Calculated properties

BaAl4O7 in Pnma, holes | HSE06 + SOC (remark: The holes are so heavy that they may hop rather than move in bands, which the calculation assumes) | highest power factor over relaxation time (600 K): 12 ×10¹⁰ W/(m K² s) | highest power factor over relaxation time (900 K): 13 ×10¹⁰ W/(m K² s)
hafnium in Fmm2 | r2SCAN | colour CIELAB (L*): 78 | colour CIELAB (a*): -2 | colour CIELAB (b*): 1 | colour CIELAB (C*): 2
TaCr2 in Fd-3m, +2.25% biaxial strain in the (111) plane | PBEsol | lowest optical phonon at the zone centre (negative if imaginary): 144.9 cm⁻¹
SrPdZrTe3 in P21/m | r²SCAN+rVV10 | plasma frequency: 0.81 eV | rms Fermi velocity: 2.57 ×10⁵ m/s | resistivity times mean free path: 210 ×10⁻¹⁶ Ω m² | lowest plasma frequency: 0.50 eV | highest plasma frequency: 1.05 eV | resistivity times mean free path along best axis: 133 ×10⁻¹⁶ Ω m²
GaAl3As3Sb in Cm, -1% biaxial strain in the (100) plane | HSE06 | volume: 24 Å³/atom
HgZnTe2 in I-42d, neutral Vac_Te, Te-rich conditions | r²SCAN+rVV10 (remark: ends as Hg on Te's site beside a vacancy of Hg) | change of net moment: 0.0 μB
Zn3Ga2Al3 in Cmcm | r2SCAN | plasma frequency: 7.91 eV | rms Fermi velocity: 11.2 ×10⁵ m/s | resistivity times mean free path: 9.30 ×10⁻¹⁶ Ω m² | lowest plasma frequency: 6.76 eV | highest plasma frequency: 8.91 eV | resistivity times mean free path along best axis: 7.56 ×10⁻¹⁶ Ω m²
BaZn(CO3)F2 in P63/m, S_F | r²SCAN with HSE06 band edges (remark: further charges may be stable) | zero phonon line (electron capture at charge 0): 4.10 eV | relaxation energy (electron capture at charge 0): 1.18 eV | mean phonon energy (electron capture at charge 0): 46 meV | lower bound on the Huang Rhys factor (electron capture at charge 0): 25.6 | classical barrier to nonradiative capture (electron capture at charge 0): 1.82 eV | emission peak if radiative (electron capture at charge 0): 2.93 eV